Simulation summary

Crystal & Symmetry & Case & Theory & Mean isomer shift δ with respect to a source in SmPd$_{3}$ [mm/s] \\
\hline
orthorhombic barium gadolinium selenide (BaGd$_{2}$Se$_{4}$) & Pnma, No. 62 & 155Gd Mössbauer spectroscopy & r2SCAN+rVV10 & 0.51 \\